Crystal & Symmetry & System & Theory & Result & experimental value \\
\hline
triclinic MnNb4O12 & P1, #1 & at 600 K & r²SCAN+U & lattice thermal conductivity 2.6 W/(m K); isotopically pure lattice thermal conductivity 2.6 W/(m K); lattice thermal conductivity in 100 nm grains 2.2 W/(m K); lattice thermal diffusivity 0.86 mm²/s; isochoric heat capacity 3.04 MJ/(m³ K); heat capacity weighted anharmonic linewidth percent of frequency 5.4 & - \\
ZnCrIrO6 & P42nm & - & DFT (r2SCAN) & rms displacement along one axis at 0 K (Zn) 0.040 Å; rms displacement along one axis at 0 K (Cr) 0.037 Å; rms displacement along one axis at 0 K (Ir) 0.025 Å; rms displacement along one axis at 0 K (O) 0.053 Å & - \\
rhombohedral Ga4Al3PAs6 & R3m, #160 & -1.5% uniaxial strain along [0001] & hybrid DFT (HSE06) & lowest optical phonon at the zone centre (negative if imaginary) 39.02 cm⁻¹ & - \\
InP & - & on the r2SCAN+rVV10 structure & QSGW with the vertex & theoretical band gap 1.45 eV & band gap = 1.35 eV (300 K) \\